* tetragonal Cs2VF4 in I4/mmm, no. 139, temp. 300 K: r²SCAN+U phonon frequency below which 50% of the heat is carried 36 cm-1, phonon frequency below which 90% of the heat is carried 227 cm-1
* Na3LaNd2Te6 in C2/m: r²SCAN+rVV10 enthalpy of formation -1.60 eV atom⁻¹
* Ti3GeN2 in P63/mmc: r2SCAN plasma frequency 3.60 eV, v_F,rms 3.68 ×10⁵ m/s, figure of merit ρ_0λ 14.9 ×10⁻¹⁶ Ω m², smallest principal plasma frequency 3.44 eV, maximum plasma frequency 3.67 eV, product of bulk resistivity and mean free path (ρ_0λ) along the optimal axis 13.9 ×10⁻¹⁶ Ω m²
* tetragonal Ca2Au5Al2 in P4/mmm, no. 123, +1% biaxial strain in (100), no Poisson relaxation: SevenNet-l3i5 (machine-learned potential) E_strained − E_unstrained 1.515 meV per atom, mean biaxial stress (tension positive) 1.108 GPa
* chalcopyrite silver gallium sulfide: BLYP longitudinal sound speed 4.32 km s⁻¹, transverse sound velocity v_t 2.25 km s⁻¹, Debye temperature (Θ_D) 259 K [experimental value: Debye temperature 255 K (T -> 0 K)]
* PbReF6 in R-3m: PBEsol elastic stiffness coefficient c44 16.26 GPa, maximum site-projected spin moment 1.679 μ_B, ν (Hill average) 0.424, longitudinal sound velocity v_l (polycrystalline) 3.196 km s⁻¹, isotropic aggregate V_S 1.162 km s⁻¹, Debye temperature Θ_D from the average sound velocity 163.9 K
* La2Pt15Au2 in R-3m: r2SCAN worst-axis resistivity scaling figure of merit ρ_0 × λ 18.0 ×10⁻¹⁶ Ω m²
* tetragonal TiNbRhAu in P4mm, no. 99: r2SCAN absorption cross section per particle volume (C_abs/V) for a small sphere immersed in water, 400 to 700 nm 14 μm²/μm³, absorption cross section per particle volume (C_abs/V) for a small sphere immersed in water, 700 to 1350 nm 4.2 μm²/μm³
* cubic Ag4InSb in F-43m, no. 216: r2SCAN Fermi-level DOS including spin-orbit effects 0.31 per eV per atom
* rhombohedral ordered BaPt3Ga0.5Al0.5 in R-3m, no. 166: r2SCAN interband part of Im ε(ω) at a photon energy of 0.5 eV 52, interband part of Im ε(ω) at a photon energy of 0.75 eV 41, interband part of Im ε(ω) at a photon energy of 1 eV 30, interband part of Im ε(ω) at a photon energy of 1.25 eV 23, interband part of Im ε(ω) at a photon energy of 1.5 eV 31, interband part of Im ε(ω) at a photon energy of 2 eV 18
* orthorhombic Ba2TaAs3 in Cmcm, no. 63: r²SCAN+rVV10 Fermi-level DOS including spin-orbit effects 0.31 per eV per atom
* La4PtIn3 in Pmm2: HSE06 enthalpy of formation -0.73 eV atom⁻¹
* monoclinic Rb2SrP2O6 in C2/m, no. 12: r²SCAN shifted to the HSE06 gap absorption threshold for vertical transitions at α = 1 μm⁻¹ 6.83 eV, calculated absorption threshold measured from the band-gap energy 0.64 eV, absorption threshold for vertical transitions at α = 10 μm⁻¹ 7.45 eV, optical absorption coefficient for vertical transitions at a wavelength of 589 nm 0.00 per μm, limiting efficiency of a 0.5-micrometre-thick solar cell based on the direct absorption spectrum 0.0 %
* antifluorite dicalcium germanide: HSE06 calculated electronic band gap 1.03 eV
* hexagonal Zr5Sn3N in P63/mcm, no. 193: r2SCAN worst-axis resistivity scaling figure of merit ρ_0 × λ 33.5 ×10⁻¹⁶ Ω m²
* rhombohedral Sc4Rh2CuGa in R-3m, no. 166: r2SCAN mean atoms-in-molecules (AIM) basin volume for Sc 10.9 Å3, mean atoms-in-molecules (AIM) basin volume for Rh 26.3 Å3, mean atoms-in-molecules (AIM) basin volume for Cu 19.4 Å3, mean atoms-in-molecules (AIM) basin volume for Ga 22.2 Å3
* monoclinic Ca3Ga4Si2 in C2/m, no. 12: r2SCAN elastic modulus c46 -12.4 GPa
* rhombohedral ZnPtF6 in R-3, no. 148, Li on the Zn site (Li_Zn): r²SCAN with HSE06 band edges (remark: further charges may be stable) unpaired-spin count for q = 0 1, unpaired-spin count for q = -1 0.00
* In0.0625Al0.3125Ga0.625N–AlN heterointerface grown on AlN(0001): HSE06 + spin-orbit coupling (remark: this method failed a lab check: barrier for holes) VBO (first layer − the second layer) 0.810 eV
* orthorhombic lithium hexafluoroferrate: r²SCAN+U and HSE06 highest LO frequency of the IR-active modes 647 cm-1
* Ca2AgAl7 in P-4m2: r2SCAN Ag 4d electron count per atom (filled states) 9.7, DOS-weighted average of E − E_F over occupied Ag 4d states -5.60 eV, Al 3p electron count per atom (filled states) 2.5, DOS-weighted average of E − E_F over occupied Al 3p states -3.07 eV
* tetragonal Ta2VFe in P4/mmm, no. 123: PBEsol calculated electronic band gap 0.00 eV
* monoclinic Mn2PdAu2 in C2/m, no. 12: r2SCAN density of states at the Fermi energy 0.34 per eV per atom
* Zr4O in R-3, (11-23) surface: r²SCAN+rVV10 surface energy 2.12 J m⁻²
* orthorhombic InAl2P3 in Cmc21, no. 36, Si on the P site (Si_P): the study of a defect (r²SCAN+rVV10, along one configuration coordinate) width of the acceptor-related luminescence band at room temperature 0.31 eV, Huang–Rhys parameter S of the defect center 6.5
* monoclinic Ba7B4S13 in C2/c, no. 15: r²SCAN+rVV10 VB1–VB2 splitting 0.00 eV
* phenakite-type lithium selenate, temperature: 300, mass of: Li, mass: 79.0: Boltzmann equation in r²SCAN, with Li's mass set to 79 coherence fraction κ_C/(κ_P + κ_C) at 300 K from r2SCAN BTE calculations with one element's mass modified 14.88 %, r2SCAN BTE 4ph share of heat-carrying phonon scattering at T = 300 K with mass substitution on one element 14.0 %, κ-weighted median phonon MFP at 300 K with mass substitution on one element (Boltzmann transport, r2SCAN meta-GGA) 36.6 nm, κ_L along a at 300 K (BTE, r2SCAN, one element's mass modified) 2.07 W/(m·K), b-axis lattice thermal conductivity at 300 K (BTE, r2SCAN) with the atomic mass of one element changed 2.07 W/(m·K), c-axis lattice thermal conductivity at 300 K from the Boltzmann transport equation in r2SCAN with the atomic mass of one element altered 3.33 W/(m·K)
* tetragonal Mg4RhZn in I4/mcm, no. 140: r2SCAN width of the hyperbolic region 0.00 eV, absorptive part ε_2 of the interband dielectric function averaged from 800 to 2500 nm 26
* β-nickel diarsenide: r2SCAN energy below which phonons contribute half of the electrical resistivity at 77 K 15 meV
* tetragonal V3Mn4Fe in P4/mmm, no. 123: r2SCAN (remark: metallic, and in good metals electrons carry most of the heat) ratio of bulk modulus to shear modulus 1.27, speed of longitudinal sound waves 5.27 km s⁻¹, shear wave velocity 3.27 km s⁻¹, average sound speed v_avg 3.60 km s⁻¹, Debye temperature (Θ_D) 455 K, lower limit of lattice thermal conductivity 1.2 W/(m·K)
* orthorhombic Ba3HfF10 in Cmcm, no. 63, Nb on the Hf site (Nb_Hf): r²SCAN with HSE06 band edges ZPL (h⁺ capture at q = 0) 4.91 eV, d_FC (hole capture, initial charge state 0) 1.29 eV, ⟨ħω⟩ (h⁺ capture, initial q = 0) 55 meV, Huang–Rhys factor (lower bound) for hole capture in the 0 charge state 23.5, classical nonradiative hole-trapping barrier (defect charge 0 before capture) 2.54 eV, peak emission energy E_em for hole capture at charge 0 (if radiative) 3.62 eV
* orthorhombic ordered Ba0.375Sr0.625MoO3 in P222, no. 16: r²SCAN+U effective electron mass in the a direction 0.48 m_0, electron effective mass along [001] 9.7 m_0, electron effective mass m_e* along the b direction 13 m_0